Computed values

Formula  Symmetry  Case  Theory  Result
CuBS₂  I4̄2d  beryllium on the boron site (BeB), under the most favorable growth conditions for the defect  r2SCAN with HSE06 band edges  formation energy with Fermi level at valence band top (charge 0) 0.94 eV; formation energy with Fermi level at valence band top (charge -1) 1.07 eV
sulvanite-type Cu₃NbS₄  -  magnesium on the copper site (MgCu), under the most favorable growth conditions for the defect  r2SCAN with HSE06 band edges  formation energy with Fermi level at valence band top (charge +1) 0.33 eV; formation energy with Fermi level at valence band top (charge -1) 5.17 eV